Simulation summary

## IK<sub>3</sub>O [Pm-3m], missing iodine atom (V<sub>I</sub>), at the chemical potential limit most favorable to the defect
r²SCAN+rVV10 with HSE06 band edges results
formation energy with Fermi level at valence band top (charge +1): -0.62 eV
formation energy with Fermi level at valence band top (charge 0): 0.43 eV
formation energy with Fermi level at valence band top (charge -1): 2.55 eV